Formula  Symmetry  System  Theory  Remark  Result
RbCrW₂O₈  P3̄m1  -  r2SCAN+U  -  energy above hull 34 meV/atom; density 5.05 g/cm³
anti-Th3P4-type La₄Bi₃  -  -  r2SCAN+rVV10  -  log moment slope with log volume 2.72; hydrostatic bulk modulus 52.3 GPa
Ti₅Te₄(310) surface  I4/m  -  r2SCAN  -  surface energy 0.41 J/m2
InAlO₃  P6₃/mmc  at 3 GPa  LDA  -  volume 10.5 Å³/atom
Pnma MoO3(100) on Ia-3 Ho2O3(100)  -  -  r2SCAN+rVV10  -  work of separation 1.19 J/m²; shortest distance across 1.78 Å; interface dipole 1.88 eV
Li₇BiO₆  R3  fixed Li₇NbO₆ cell  r2SCAN  doubtful  hole mass (harmonic mean over directions) 3.016 m_e
InAlTe₃  Cc  300 K  r2SCAN+rVV10  -  cubic forces at classical thermal displacements percent of harmonic 19; four phonon percent of heat carrying phonons scattering 11; tunnelling percent of conductivity 2
Mg₄SSe₂Te  C222  chemically ordered, C222  HLE17  -  calculated band gap 3.28 eV